At the r²SCAN level, Co₃B₂ (space group P2₁/c) (remark: the magnetic order is undecided) shows a total magnetic moment of 1.97 μB/formula unit. According to r2SCAN+rVV10, Rb₂KAmCl₆ (space group R-3m) has a magnetic moment of 6.0 μB/formula unit. According to r2SCAN+rVV10, LaMgGaTe₄ (space group I-4) has a magnetic moment of 0.00 μB per formula unit. According to r2SCAN+rVV10, Na2O2 (space group P-6m2) has a magnetic moment per formula unit of 0.00 μB. At the r²SCAN level, Li₁₈ZnNi₃Mn₄(CO₃)₈F₁₈ (space group P3) (remark: the magnetic order is undecided) shows a net moment of 2.00 μB/formula unit. At the r2SCAN+U+rVV10 level, Cd₂In₂Se₅ (space group R3m) shows a magnetic moment of 0.00 μB per formula unit. At the r2SCAN+rVV10 level, Ti₃Mo₁₃ (space group C2/m) shows a total magnetic moment of 0.00 μB per formula unit. At the r²SCAN level, NbCoB (space group P2₁/m) shows a total magnetic moment of 0.00 μB per formula unit. According to r2SCAN+rVV10, GeTe (space group Pnma) has a total magnetic moment of 0.00 μB/formula unit. According to r²SCAN, YMnTiSn₂ (space group I-4m2) (remark: doubtful; another spin order may be lower) has a total magnetic moment per formula unit of 1.78 μB. At the MS1 level, CaCuF₆ (space group R-3) (remark: another spin order may be lower) shows a magnetic moment of 1.00 μB per formula unit. At the r²SCAN level, Cu₂Cr₃SbS₈ (space group R-3m) (remark: other calculations of this phase find no net moment) shows a total magnetic moment per formula unit of 8.70 μB. At the r2SCAN+rVV10 level, Be₂PoTe (space group I-42d) shows a net moment of 0.00 μB/formula unit. At the r²SCAN level, Ni3Zr4S8 (space group P3m1) shows a total magnetic moment of 0.00 μB per formula unit. At the r2SCAN+rVV10 level, CaNi(CN)₂ (space group P3m1) shows a magnetic moment of 0.00 μB per formula unit. According to SOGGA, Ti2Ag3 (space group C2/m) (remark: another spin order may be lower) has a net moment of 2.00 μB/formula unit.